{"formula": "TiO2", "sg": "Ibam", "xc": "rigid-ion Morse (force field)", "volume of the conventional unit cell [Å³]": 599.8, "number of formula units Z": 12}
{"formula": "4H-SiC", "sg": "P63mc", "xc": "HSE06 hybrid DFT", "unit cell volume [Å³]": 82.09, "number of atoms in the cell": 8, "volume per atom [Å³]": 10.26}